Calculations on Cu2MgO4 in I41/a (at 600 K) with r2SCAN meta-GGA yield a 50% quantile of the κL-weighted phonon frequency distribution for a 100 nm grain size of 92 1/cm and a 90% quantile of the κL-weighted phonon frequency distribution for a 100 nm grain size of 398 1/cm.

With r2SCAN meta-GGA, we obtain for Ni4ScCa in F-43m a modulus of rigidity (G) of 47.1 GPa, a Young modulus of 126 GPa, a Poisson's ratio ν of 0.34, a volumetric mass density of 6.26 g cm⁻³, a B of 127 GPa and a universal elastic anisotropy (AU) of 0.30.

Calculations on CuZnO3H3Cl in P2_1/m (at 300 K) with r2SCAN+rVV10 yield a lattice thermal conductivity along [010] of 5.2 W/(m·K).

Calculations on Sr6IrZn2 in P21/c with r2SCAN meta-GGA yield a net magnetization of 0.04 μB per atom.

With r2SCAN+rVV10, we obtain for a hexagonal yttrium disilicide (10-11)/orthorhombic IrGe (101) junction a work of separation per unit area of 2.53 J m⁻², a shortest interatomic distance across the interface of 2.33 Å and a V_CPD of -0.88 eV.

With r2SCAN meta-GGA, we obtain for In3Ag2Co2Sb3 in P3m1 (-3.6% uniaxial strain along [1-100]) a near-Fermi-level density of states (DOS, window half-width ≈ 0.2 eV) of 0.496 states/eV per atom and a uniaxial stress σ (positive in tension) of -2.316 GPa.

Calculations on AuLaSb in P3m1 with r2SCAN+rVV10 yield a DOS at EF with SOC of 0.57 per eV per atom.

With DFT (PBEsol), we obtain for AlRhRuTi in F-43m an enthalpy of formation of -0.96 eV atom⁻¹.

With r2SCAN meta-GGA, we obtain for Ga4Cu2Sc3 in C2/m an atomic volume of 16.9 Å³/atom.

With r2SCAN meta-GGA, we obtain for InBa5Si2 in I4/mcm an enthalpy of formation of -0.48 eV atom⁻¹.

With r2SCAN with spin–orbit coupling, we obtain for Nb3HfO6 in R-3 (remark: The undoped crystal's own electrons and holes change the coefficient by 10 μV/K or more up to 10¹⁸ per cm³ at 900 K, and the second set's often at heavier doping and lower temperature too. Those values hang on the gap, and on giving electrons and holes the same relaxation time. r2SCAN usually makes a gap too narrow. HSE06 gives these bands a gap of 2.00 eV) a carrier concentration n = p in the undoped material at 900 K of 4.1e+17 cm⁻³.

Calculations on Cu2Y2O2TeS in P4mm with r2SCAN shifted to the HSE06 gap yield a calculated absorption onset relative to the band gap of 0.34 eV, an absorption threshold for vertical transitions at α = 10 μm⁻¹ of 3.40 eV, an α_dir(589 nm) of 0.71 per μm and an ideal solar cell efficiency for a 0.5 μm thick absorber with direct absorption only of 16.2 %.

Calculations on Ga3CuLa3Ge2 in P-62m with r2SCAN meta-GGA yield a plasma frequency of 2.87 eV, a root mean square (RMS) electron velocity on the Fermi surface of 3.91 ×10⁵ m/s, an interconnect figure of merit ρλ of 24.7 ×10⁻¹⁶ Ω m², a lowest plasma frequency ωp of 2.80 eV, a ħω_p (max) of 2.91 eV and an electrical resistivity times electron mean free path (ρ·λ) for transport along the best axis of 23.6 ×10⁻¹⁶ Ω m².

With r2SCAN meta-GGA, we obtain for Ga3Pt2Pd5 in C2/m a C_abs/V of a small sphere in water (400–700 nm) of 17 μm²/μm³ and a C_abs/V of a small sphere in water (700–1350 nm) of 4.0 μm²/μm³.

Calculations on Pb4CdS4Te in I4/m with DFT-LDA yield a calculated smallest direct gap of 0.920 eV.

With BEEF-vdW, we obtain for In3Te4 in R-3m an atomic volume of 33.5 Å³/atom.

Calculations on holes in the valence band of caesium carbonate (Cs2CO3) in Pnma with r2SCAN with spin–orbit coupling (remark: The holes are so heavy that they may hop rather than move in bands, which the calculation assumes) yield a Seebeck coefficient α for a doping density of 1e+18/cm³ at 900 K of 814 μV K⁻¹, a Seebeck coefficient α for a doping density of 1e+19/cm³ at 900 K of 616 μV K⁻¹, a Seebeck coefficient α for a doping density of 1e+20/cm³ at 900 K of 417 μV K⁻¹ and a Seebeck coefficient α for a doping density of 1e+21/cm³ at 900 K of 214 μV K⁻¹.

With r2SCAN meta-GGA, we obtain for La3ScS6 in Pnnm (at 600 K) a κ_lat of 1.1 W/(m·K), an isotopically pure lattice thermal conductivity of 1.1 W/(m·K), a lattice contribution to the thermal conductivity with 100 nm grains of 1.0 W/(m·K), a lattice thermal diffusivity of 0.67 mm²/s, a volumetric heat capacity at constant volume of 1.71 MJ/(m³ K) and an anharmonic phonon line width in % of frequency (heat-capacity-weighted average) of 4.6.

With rVV10, we obtain for a sheet of InAlSe3 in R3m (1 layer) a cleavage energy of 0.37 J m⁻².

Calculations on a vacant Cd site in CdSiAsP in I2_12_12_1 with r2SCAN with HSE06 band edges yield a transition level ε(2+/0) measured from the VBM of 0.04 eV, a transition level ε(2+/0) measured down from the CBM of 1.81 eV, a transition level ε(0/2-) measured from the VBM of 0.33 eV and a transition level ε(0/2-) measured down from the CBM of 1.51 eV.

With r2SCAN meta-GGA, we obtain for the (0 1 0) surface plane of double perovskite ReLa2LiO6 (O termination above O, from the bulk band edges) a surface ionization potential (IP) of 3.97 eV.

Calculations on PuPaO4 in R-3m with r2SCAN meta-GGA yield a hole effective mass in the ab plane of 5.9 m₀ and a hole eff. mass (c direction) of 4.8 m₀.

With RS-DDH, we obtain for SnCaCl4 in C2/m (+1.2% biaxial strain in the (100) plane) a calculated smallest direct gap of 4.791 eV.

Calculations on CrMg3I8 in C2/m with r2SCAN+U+rVV10 yield an energy above the ground-state hull of 10 meV atom⁻¹, a volumetric mass density of 4.64 g cm⁻³ and a formation enthalpy with spin-orbit coupling of -1.031 eV atom⁻¹.